DFT results

With PBEsol+DMFT, we obtain for TiW2Co (Imm2) a Sommerfeld coefficient of 20.880 mJ/(mol K²).
Calculations on Sn2WO5 (P21/c) with r2SCAN+rVV10 yield a molar heat capacity at constant volume at 50 K of 40.8 J/(mol K), a molar heat capacity at constant volume at 100 K of 80.8 J/(mol K), a molar heat capacity at constant volume at 200 K of 131.2 J/(mol K), a molar heat capacity at constant volume at 298 K of 156.8 J/(mol K), a molar heat capacity at constant volume at 600 K of 185.6 J/(mol K) and a molar heat capacity at constant volume at 1000 K of 194.4 J/(mol K).
With r2SCAN, we obtain for BaCa5Ag6 (Cmmm) a distance to the convex hull of 51 meV atom⁻¹, a crystal binding energy relative to isolated atoms of 2.72 eV/atom, a D(EF) of 0.74 per eV per atom, a γ_bare of 20.9 mJ/(mol K²) and a crystal density of 5.14 g cm⁻³.
With r2SCAN, we obtain for CuZn2F8 (C2/m) a molar heat capacity at constant volume at 50 K of 41 J/(mol K), a molar heat capacity at constant volume at 100 K of 111 J/(mol K), a molar heat capacity at constant volume at 200 K of 197 J/(mol K), a molar heat capacity at constant volume at 298 K of 233 J/(mol K), a molar heat capacity at constant volume at 600 K of 263 J/(mol K) and a molar heat capacity at constant volume at 1000 K of 271 J/(mol K).
With PET-MAD, harmonic, at constant volume, on a structure that the potential relaxed and DFT didn't, we obtain for Li5N (C2/c) a lattice specific heat Cv at 298 K (harmonic phonons, ML potential) of 117.0 J/(mol K).
With r2SCAN, we obtain for Zr3Au4Zn2 (C2/m) a distance to the convex hull of 0.0 meV atom⁻¹, a crystal binding energy relative to isolated atoms of 4.32 eV/atom, a D(EF) of 0.33 per eV per atom, a γ_bare of 7.11 mJ/(mol K²), a crystal density of 12.35 g cm⁻³ and a ΔHf (incl. SOC) of -0.607 eV/atom.
With PBEsol, we obtain for InGaS2 (Pmn2_1) a mean high-frequency relative permittivity of 9.883, a direction-averaged CLTE at room temperature of 6.674 ×10⁻⁶ K⁻¹, an overall Grueneisen parameter (T = 300 K) of 0.307, a constant-pressure heat capacity at room temperature of 91.88 J/(mol K), an entropy S at T = 298.15 K of 129.80 J/(mol K) and a polarization-averaged long-wavelength refractive index of 3.144.
Calculations on Sr2AlO4 (I4/mmm) with r2SCAN yield a molar heat capacity at constant volume at 50 K of 21.0 J/(mol K), a molar heat capacity at constant volume at 100 K of 63.0 J/(mol K), a molar heat capacity at constant volume at 200 K of 118.3 J/(mol K), a molar heat capacity at constant volume at 298 K of 143.5 J/(mol K), a molar heat capacity at constant volume at 600 K of 165.9 J/(mol K) and a molar heat capacity at constant volume at 1000 K of 171.5 J/(mol K).